1. L10 NiFe (space group P4/mmm): EAM (force field) cell volume 20.64 Å³, number of formula units Z 1, volume per atom 10.32 Å³
2. RaTl3 (space group P6_3/mmc): r2SCAN cell volume (Z = 2) 285.6 Å³
3. Sc4InBiN2 (space group P-6m2): PBEsol cell volume 136.0 Å³, number of atoms in the cell 8
4. Lu2GaScS6 (space group P-6m2): LDA cell volume (Z = 1) 216.9 Å³
5. Fe2IrGa (space group Fm-3m): SevenNet-l3i5 (machine-learned potential) cell volume (Z = 4) 218.3 Å³
6. lanthanum trialuminide (space group Pmmn): HSE06 cell volume 176.6 Å³, number of atoms in the cell 8
7. Pt2CuAl (space group I4/mmm): GAM cell volume 113.7 Å³, number of formula units Z 2
8. MgCd5Se6 (space group P3m1): PET-OMAD-S+D3(BJ) (machine-learned potential) cell volume 323.2 Å³, number of formula units Z 1